DFT results

DFT-r2SCAN predicts that Al6IrFe5 (Cmmm) has a shear modulus of 91.7 GPa, an E of 229 GPa, a negative ratio of transverse to axial strain of 0.25, a density of 6.88 g cm⁻³, a bulk modulus under hydrostatic loading of 151 GPa and a universal elastic anisotropy (A_U) of 0.45.